Calculated properties

Calculations on tetragonal TiMoC (I4̄m2) with PET-OMAD-S (machine-learned potential) (remark: without LO-TO splitting) yield a top zone-centre optical mode of 742 1/cm.
With r2SCAN meta-GGA, we obtain for orthorhombic Tl₂PtS₂ (Immm) a ΔH_f of -0.46 eV per atom.
Calculations on CoO(OH) (Cm) with r2SCAN+U yield a theoretical density of 5.40 g/cm3 and an energy above the lowest-energy combination of other phases of 13 meV atom⁻¹. When CoO(OH) (R-3m) is measured, the density is 4.6 g/cm³.
Calculations on tetragonal CaNiSi₃ (P4mm) with r2SCAN meta-GGA yield a mean atomic volume of 16.2 Å³/atom.